Simulation summary

r2SCAN+rVV10 gives β-TiBr3 a magnetic moment of 0.00 μB/formula unit.
r2SCAN+U gives TbMnWO6 (P1) (remark: 4f moments left out) a magnetic moment of 0.00 μB/formula unit.
r2SCAN+rVV10 gives orthorhombic RbPb2BiSe4 (No. 25) a magnetic moment of 0.00 μB/formula unit.
r2SCAN+rVV10 predicts that hexagonal Nd5CuBi3 (No. 193) (remark: 4f moments left out; the magnetic order is undecided) has a magnetic moment of 0.92 μB/formula unit.
r2SCAN+rVV10 predicts that tetragonal Mg2ZrSn (No. 129) has a magnetic moment of 0.00 μB/formula unit.
r2SCAN+rVV10 gives monoclinic La2Ti3O9 (No. 12) a magnetic moment of 0.00 μB/formula unit.
r2SCAN+rVV10 predicts that hexagonal SrCaP2 (No. 189) has a magnetic moment of 0.00 μB/formula unit.
r2SCAN+rVV10 predicts that orthorhombic BiInO4 (No. 65) has a magnetic moment of 0.00 μB/formula unit.
r2SCAN+U predicts that trigonal RbPuVCl6 (No. 163) has a magnetic moment of 0.00 μB/formula unit.
r2SCAN predicts that monoclinic LiN3 (No. 12) has a magnetic moment of 0.00 μB/formula unit.
r2SCAN predicts that monoclinic Co2Ag2CuRh (No. 12) (remark: another spin order may be lower) has a magnetic moment of 4.72 μB/formula unit.
r2SCAN+rVV10 gives AgPbSF (P4bm) a magnetic moment of 0.00 μB/formula unit.
PBEsol predicts that SrGaSn (P63/mmc) has a magnetic moment of 0.00 μB/formula unit.
r2SCAN gives tetragonal Ti2MnAg (No. 123) a magnetic moment of 0.00 μB/formula unit.
HSE06 gives orthorhombic CaGeF6 (No. 33) a magnetic moment of 0.00 μB/formula unit.
r2SCAN+rVV10 gives rhombohedral SnCl3 (No. 167) a magnetic moment of 0.00 μB/formula unit.
r2SCANh gives rhombohedral Ca2RuCuO6 (No. 146) (remark: doubtful; another spin order may be lower) a magnetic moment of 1.0 μB/formula unit.
r2SCAN gives tetragonal Li4VO4F (No. 82) a magnetic moment of 0.00 μB/formula unit.
r2SCAN predicts that orthorhombic ErCoAl3 (No. 62) (remark: 4f moments left out) has a magnetic moment of 0.00 μB/formula unit.
r2SCANh predicts that rhombohedral K2W(O2)4 (No. 167) has a magnetic moment of 0.00 μB/formula unit.
HSE06 predicts that tetragonal Sr2CuFeO3Se (No. 129) (remark: other calculations of this phase find no net moment) has a magnetic moment of 5.00 μB/formula unit.
PBEsol gives trigonal MnHgS2 (No. 156) (remark: not the ground state) a magnetic moment of 5.00 μB/formula unit.
r2SCAN+U gives orthorhombic SrNiO(BO3) (No. 62) (remark: the magnetic order is undecided) a magnetic moment of 1.00 μB/formula unit.
r2SCAN gives cubic Cs2CaGeCl6 (No. 225) a magnetic moment of 0.00 μB/formula unit.